r²SCAN gives SmZnSn2 (space group P4/nmm) (remark: 4f moments left out) a total magnetic moment per formula unit of 0.00 μB.

HISS predicts that FePtNi14 (space group Amm2) (remark: another spin order may be lower) has a net magnetic moment of 15.43 μB per formula unit.

r2SCAN+rVV10 gives Mg₆Se₅S (space group C2/m, #12) a total spin moment of 0.00 μB/formula unit.

r2SCAN+U predicts that SrMnO2 (space group P63mc) has a magnetic moment of 0.00 μB/formula unit.